DFT results

monoclinic Mn2FePd8 [C2/m, monoclinic]; DFT-r2SCAN; nearest-neighbour Mn–Pd distance 2.66 Å; nearest-neighbour Fe–Pd distance 2.67 Å; shortest Pd–Pd bond length 2.71 Å
orthorhombic Dy3FeO6 [Cmc2_1, orthorhombic]; r²SCAN+U; total magnetization excluding 4f moments 5 μB per formula unit; non-4f contribution to the magnetisation 0.44 T
La2NiO3F2 [Cccm], (131) surface, ending in OF over F, from the bulk band edges; r²SCAN+U; conduction band minimum below the vacuum level 2.10 eV
tetragonal Mg2ZnN2 [I4/mmm, tetragonal]; vdW-DF-cx; calculated electronic band gap 0.38 eV
fluorite-type strontium chloride [Fm-3m, cubic]; r²SCAN+rVV10; isochoric specific heat capacity (298 K) 0.453 kJ/(kg K)
GaP (gallium phosphide), O_P-O_P associate; DFT-HSE06 (remark: the host may rearrange around O_P–O_P(0)); binding energy (energy cost of separating the pair) for (O_P-O_P)^0 from O_P^0 + O_P^0 1.52 eV
triclinic YPSe2S2 [P-1, triclinic]; DFT-HSE06; ε∞ 5.32; refractive index 2.31; Δn 0.315; reflectivity below the band gap 0.156; electronic contribution to the polarizability 21.1 Å³ per formula unit
monoclinic Ti3Te4 [C2/m, monoclinic]; r²SCAN+rVV10; ħω_p 1.40 eV; root mean square (RMS) electron velocity on the Fermi surface 1.92 ×10⁵ m/s; electrical resistivity times electron MFP 54.2 ×10⁻¹⁶ Ω m²; min. plasma freq. 0.82 eV; maximum plasma frequency 1.74 eV; resistivity–mean free path product along the best axis 37.7 ×10⁻¹⁶ Ω m²
monoclinic Rb2Au2NpTe4 [C2/m, monoclinic]; r²SCAN+rVV10; principal EFG component Vzz at the Rb site 1.28 ×10²¹ V/m²; quadrupole asymmetry parameter for rubidium 0.88; Rb quadrupolar coupling constant CQ (absolute value) 4.12 MHz; highest-frequency Rb NQR line 2.31 MHz
monoclinic K2Ag4Se3 [C2/m, monoclinic]; DFT-r2SCAN; B0 33 GPa
cubic Ag(111) on a monoclinic Cu2GeS3(010) substrate; r²SCAN+rVV10 (remark: this method failed a lab check: work of separation); work of separation (WoS) 1.22 J m⁻²
tetragonal YPdPt2 [P4/mmm, tetragonal]; DFT-r2SCAN; rigidity modulus 66.4 GPa; Young's modulus 176 GPa; Poisson ratio (ν) 0.33; crystal density 14.1 g/cm3; B 169 GPa; universal anisotropy index (5G_V/GR + KV/KR − 6) 0.56
tetragonal TaMnRuAl [P4mm, tetragonal]; DFT-r2SCAN; color coordinate L* 77; CIELAB a* 1; CIELAB b* (+ yellow, − blue) 3; C* value in CIELAB color space 3
rhombohedral MnSiF6 (manganese fluorosilicate) [R-3, rhombohedral]; r²SCAN+U; mean phonon frequency ⟨ω⟩ for Mn atoms 198 1/cm; mean phonon frequency ⟨ω⟩ for Si atoms 565 1/cm; mean phonon frequency ⟨ω⟩ for F atoms 354 1/cm
triclinic TaO2(OH) [P1, triclinic]; DFT-r2SCAN; ΔE_hull 20 meV/atom; atomisation energy per atom 6.22 eV per atom; crystal density 6.86 g/cm3; E_form (SOC) -2.454 eV per atom
rhombohedral Ba2IrPdGa6 [R-3m, rhombohedral]; DFT-r2SCAN; average net Bader charge per Ba atom 1.23 e; average net Bader charge per Ir atom -1.37 e; average net Bader charge per Pd atom -0.97 e; average net Bader charge per Ga atom -0.02 e
orthorhombic EuPdTl2 [Cmcm, orthorhombic]; DFT-r2SCAN; R(450 nm) 53 %; R(550 nm) 58 %; R(633 nm) 55 %; R(650 nm) 55 %
monoclinic ScPd6Ga2 [C2/m, monoclinic]; DFT-r2SCAN; nearest-neighbour Pd–Ga distance 2.51 Å; nearest-neighbour Sc–Pd distance 2.59 Å
sillenite-type Bi12GeO20, electrons in the conduction band; HSE06 + spin-orbit coupling; S (600 K, doping 1e+18 cm⁻³) -629 uV/K; S (600 K, doping 1e+19 cm⁻³) -431 uV/K; S (600 K, doping 1e+20 cm⁻³) -238 uV/K; S (600 K, doping 1e+21 cm⁻³) -77 uV/K
Mn13Si3 [P4mm], (001) surface, ending in Mn over 2 Si, Mn, 4 Mn and Mn2Si; DFT-r2SCAN; vacuum work function 3.99 eV
hexagonal SrLa2Au6 [P6/mmm, hexagonal]; DFT-r2SCAN; principal EFG component Vzz at the Sr site 2.03 ×10²¹ V/m²; quadrupole asymmetry parameter for strontium 0.00; Sr quadrupolar coupling constant CQ (absolute value) 15.0 MHz; highest-frequency Sr NQR line 2.49 MHz; quadrupole asymmetry parameter for lanthanum 0.00
tetragonal BaMgGa3 [I-4m2, tetragonal]; DFT-HSE06; calculated electronic band gap 0.00 eV
monoclinic PrSbO4 [P2_1/c, monoclinic]; DFT-HSE06 (remark: 4f levels left out); calculated electronic band gap 4.97 eV
2H-molybdenum diselenide, Br_Se defect, in the growth that favours it most; r²SCAN+rVV10 with HSE06 band edges (remark: The perfect crystal gains by a distortion that a defect or a carrier set off in another calculation, so it is probably unstable at 0 K, and these numbers are for the undistorted form); defect formation energy ΔHD,q (q = +1, EF = EV) 0.47 eV; defect formation energy ΔHD,q (q = 0, EF = EV) 1.43 eV; defect formation energy ΔHD,q (q = -1, EF = EV) 2.80 eV